Calculated properties

Q: What does r2SCAN give for SrTiN₂ (space group P4/nmm)?
A: The average on-site harmonic force constant for strontium is 100 N/m, the average on-site harmonic force constant for titanium is 406 N/m and the average on-site harmonic force constant for nitrogen is 209 N/m.

Q: What does r2SCAN give for ZrTi₂Mn (space group Immm)?
A: The absorption cross section per unit volume of a small sphere in water from 400 to 700 nm is 10 μm²/μm³ and the absorption cross section per unit volume of a small sphere in water from 700 to 1350 nm is 3.7 μm²/μm³.

Task: estimate the r2SCAN result for Ce₆ZnSi₂S₁₄ (space group P3).
Answer: spontaneous magnetization 0.13 T

Q: What does r2SCAN give for AgTlSe2 (space group R-3m)?
A: The wavenumber of the lowest-lying optical phonon at the Brillouin zone centre (negative if imaginary) is 39.02 1/cm.